R-niobium pentoxide (C2/m), spin-restricted by r²SCAN+rVV10 → density 4.53 g/cm³, cohesive energy per atom 6.87 eV per atom [measured: Nb2O5 (phase not stated): density 4.55 g/cm³, cohesive energy 6.79 eV per atom]
trigonal SrCd2P2 (P-3m1) by r2SCAN → root-mean-square displacement of Sr along one axis at 0 K 0.043 angstrom, root-mean-square displacement of Cd along one axis at 0 K 0.043 angstrom, root-mean-square displacement of P along one axis at 0 K 0.051 angstrom